First-principles data

| Compound | Space group | Functional | Result |
|---|---|---|---|
| cubic CaO3Ti | Pm-3m | MACE-MPA-0 (machine-learned potential) | unit cell volume (Z = 1) 58.80 Å³ |
| MgPb5S3Se3 | P4/mmm | DFT (PBEsol) | volume of the unit cell (Z = 1) 312.3 Å³ |
| pyrargyrite Ag3S3Sb | R3c | r2SCAN+rVV10 | volume of the unit cell (hexagonal axes) 921.5 Å³; number of atoms in the cell 42 |
| AsLa2Se | P4/mmm | DFT (PBEsol) | unit cell volume 111.4 Å³; number of atoms in the cell 4; volume per atom 27.85 Å³ |
| NbPtAu | P4/nmm | r2SCAN meta-GGA | unit cell volume 299.3 Å³; number of formula units Z 6 |
| HfLa2N2O4Zr | C2 | vdW-DF-cx | volume of the conventional unit cell (20 atoms) 279.0 Å³; volume per atom 13.95 Å³ |
| LiAlC | F-43m | r2SCAN+D3(BJ) | cell volume V (12 atoms) 116.9 Å³ |
| In4IrLa2Pd | Amm2 | DFT (PBEsol) | unit cell volume 364.9 Å³; number of atoms in the cell 16; volume per atom 22.81 Å³ |
| LaYAl2 | Amm2 | DFT (PBEsol) | cell volume (Z = 2) 203.0 Å³ |
| LiCa4Ga3N6 | Im-3m | HSE06 hybrid DFT | unit cell volume (28 atoms) 451.5 Å³ |
| AlPd2Pt | P4/mmm | r2SCAN+SOC | unit cell volume (4 atoms) 58.17 Å³; volume per atom 14.54 Å³ |
| BiKO6Sn2 | Amm2 | DFT (PBE) | unit-cell volume (20 atoms) 284.4 Å³ |
| In3Ga3TeSe5Cl6 | P1 | HSE06 hybrid DFT | unit cell volume (Z = 1) 572.6 Å³; volume per atom 31.81 Å³ |
| HfSe4Ti | P-4m2 | DFT (PBEsol) | unit-cell volume 130.8 Å³; number of atoms in the cell 6 |
| Nb2P5Ta | Cmc2_1 | r2SCAN meta-GGA | unit cell volume 570.2 Å³; number of atoms in the cell 32; volume per atom 17.82 Å³ |
| I8In2LiRb | P-3 | r2SCAN+rVV10 | unit cell volume (12 atoms) 490.8 Å³; volume per atom 40.90 Å³ |